LDA run on Au₄Nb (10-11) surface (No. 166), 10.0 Å thick finished: workfunction = 4.90 eV
r2SCAN+rVV10 run on AsTe₆Ti₂ (No. 12) finished: color coordinate L* = 68, a* (CIELAB colour) = 2, CIELAB b* (+ yellow, − blue) = -5, CIE 1976 a,b chroma = 6
r2SCAN run on In₂IrLa (No. 63) (remark: has imaginary modes) finished: phonon ω_min (imaginary modes negative) = -21 1/cm, highest lattice vibrational frequency = 170 1/cm
r2SCAN run on Ag₂MgSe₄Sn (No. 7), temperature: 300 finished: κL along c at 300 K (r2SCAN-BTE) = 0.54 W m-1 K-1
r2SCAN run on Ge₃Si₅W₄ (No. 8), +2.4% isotropic strain within the (010) plane finished: unit-cell parameter a = 8.128 Å, cell length b = 4.567 Å, unit cell dimension c = 9.438 Å, density = 10.37 g/cm3, ⟨dNN⟩ = 2.636 Å, shortest Si–neighbor distance in the first coordination shell = 2.623 Å
r2SCAN run on Ag₆InSb (No. 25), Sb-121 Moessbauer spectrometry finished: Sb Mössbauer isomer shift with respect to InSb = -1.67 mm/s, Sb quadrupole interaction eQV_zz = 2.37 mm/s, Vzz at the Sb nucleus = -5.41 ×10²¹ V/m², quadrupole asymmetry parameter for antimony = 0.04
rVV10 run on Nb3ReSe8 (Cm), sheet, 2 layers finished: energy of cleavage = 0.50 J/m²
r2SCAN run on Hf₃NZr₆ (No. 36) finished: density = 8.60 g/cm3, energy relative to competing phases = 24 meV per atom, cohesive energy = 6.21 eV/atom, density of states at the Fermi level = 0.67 per eV per atom
r2SCAN run on P₇Rh₁₂Sr₂ (No. 147) finished: shortest Rh–P bond length = 2.29 Å, shortest Sr–P bond length = 3.06 Å
r2SCAN run on CaIn₄V₂ (No. 139), constrained to the CaTi₂In₄ lattice finished: N(E) within ~0.2 eV of EF = 0.664 states/eV per atom, spin polarization P close to the Fermi level = 6.53 %, largest local spin magnetic moment μ_spin = 2.432 μ_B
r2SCAN run on C11b CuZr₂, S as a dilute alloying solute (remark: it replaces Cu; with a chemical potential of -0.38 eV for the replaced atom) finished: E_sol relative to the pure solute element = -2.53 eV
perturbation theory (r2SCAN) run on BaP₂Sn (No. 122), temperature: 600, bands: hse06, carriers: electrons, doping: 19 finished: AMSET input high-frequency relative permittivity = 9.2